VZnC (No. 1); r2SCAN; volume of the conventional unit cell 827.3 Å³; number of atoms in the cell 72; volume per atom 11.49 Å³
ErIr₃B₂ (No. 191); r2SCAN; volume of the conventional unit cell (6 atoms) 79.44 Å³
AuCu3-type TmIn₃; rMS-RPBEl; volume of the conventional unit cell 98.55 Å³; number of formula units Z 1; volume per atom 24.64 Å³
ScGa₂BN₄ (No. 156); PBEsol; volume of the conventional unit cell (8 atoms) 85.99 Å³
TiAgIrAl (No. 216); PBEsol; volume of the conventional unit cell (16 atoms) 239.7 Å³
ZrTiIr₂Bi₂ (No. 6); r2SCAN; volume of the conventional unit cell 514.1 Å³; number of formula units Z 4; volume per atom 21.42 Å³
InGaSeTe (No. 57); LDA; volume of the conventional unit cell 415.5 Å³; number of formula units Z 4
SmCsSe₂ (No. 166); HSE06; volume of the conventional unit cell (hexagonal axes) 419.9 Å³; number of atoms in the cell 12
Hf3Zr3TcSb2 (P-62m); PBEsol; volume of the conventional unit cell (9 atoms) 187.9 Å³
ordered Cd₀.₅Hg₀.₅Cl₂ (No. 115); PET-OMat-S+D3(BJ) (machine-learned potential); volume of the conventional unit cell 157.7 Å³; number of atoms in the cell 6
MgBi₂Te₄ (No. 166); rVV10; volume of the conventional unit cell (hexagonal axes, 21 atoms) 706.6 Å³
K4FeOsRu2O12 (R3m); PBEsol (remark: doubtful); volume of the conventional unit cell (hexagonal axes, 60 atoms) 703.3 Å³
CoAuAl (No. 216); SOGGA (remark: not the ground state); volume of the conventional unit cell (12 atoms) 197.8 Å³
NaLi₅O₃ (No. 166); r2SCAN; volume of the conventional unit cell (hexagonal axes, Z = 6) 529.2 Å³
SrFeCoP₂ (No. 119); HSE06; volume of the conventional unit cell (10 atoms) 160.2 Å³
CsKTa2O6 (Fm-3m); PBEsol; volume of the conventional unit cell 530.2 Å³; number of atoms in the cell 40